Simulation summary

Calculations on Ba2ZnAl7 (P-4m2) with HSE03 yield a conventional cell volume (Z = 1) of 233.5 Å³. With LDA, we obtain for A15 Mo3Ge a conventional cell volume of 115.5 Å³, a number of formula units Z of 2 and a volume per atom of 14.44 Å³. With GGA-PBEsol, we obtain for anti-Ruddlesden–Popper Ca4As2O (I4/mmm) a conventional cell volume (14 atoms) of 310.6 Å³ and a volume per atom of 22.18 Å³. Calculations on ScRuZn2 (I4/mmm) with PET-OMAD-S (machine-learned potential) yield a conventional cell volume of 117.4 Å³ and a number of atoms in the cell of 8. With r2SCAN+rVV10, we obtain for CsBrCl4 (C2/m) a conventional cell volume of 381.4 Å³ and a number of formula units Z of 2. Calculations on In2Ga5Sb4As3 (Cm) with GGA-PBEsol yield a conventional cell volume of 770.0 Å³ and a number of atoms in the cell of 28. Calculations on NiPtP4 (P21/c) with r²SCAN yield a conventional cell volume of 175.4 Å³ and a number of formula units Z of 2. With GGA-PBEsol, we obtain for Al6PSb5 (Pmm2) a conventional cell volume of 331.7 Å³ and a number of formula units Z of 1.